[DFT (r2SCAN)] Mg3MnO4 (Pmmm): cell volume = 77.66 Å³, number of formula units Z = 1
[DFT (PBEsol)] Ba3ZrSn2O9 (P4/mmm): cell volume V = 215.0 Å³, number of formula units Z = 1
[SevenNet-l3i5 (machine-learned potential)] MgIn₃ intermetallic (Pm-3m): unit cell volume (Z = 1) = 102.0 Å³, volume per atom = 25.49 Å³
[DFT (PBEsol)] CaMg3Ni2 (P6/mmm): conventional cell volume (6 atoms) = 114.6 Å³, volume per atom = 19.10 Å³
[MACE-MPA-0 (machine-learned potential)] NbWCo₄ intermetallic (F-43m): cell volume V (Z = 4) = 296.8 Å³
[DFT (r2SCAN)] Na₃Al₂As₃ (sodium aluminum arsenide) (Cmcm): volume of the conventional unit cell (32 atoms) = 721.9 Å³
[MACE-MPA-0 (machine-learned potential)] MnIr₂Sn₄ intermetallic (R-3m) (remark: not the ground state): unit cell volume (hexagonal axes, 21 atoms) = 418.0 Å³, volume per atom = 19.91 Å³
[DFT (PBEsol)] SnPbSi (tin lead silicide) (P3m1): unit-cell volume (Z = 4) = 317.8 Å³
[DFT (r2SCAN)] Sr3ZnNb2O9 (P-3m1): unit-cell volume (15 atoms) = 194.1 Å³, volume per atom = 12.94 Å³
[r2SCAN+U] CaMn2(P2O7)2 (P1): unit cell volume (21 atoms) = 271.9 Å³
[PET-OMat-S (machine-learned potential)] Cs₂NiO₂ (cesium nickel oxide) (I4/mmm): volume of the unit cell = 272.4 Å³, number of formula units Z = 2, volume per atom = 27.24 Å³
[DFT (r2SCAN)] Li8Se3SO16 (P2): volume of the conventional unit cell (28 atoms) = 323.4 Å³, volume per atom = 11.55 Å³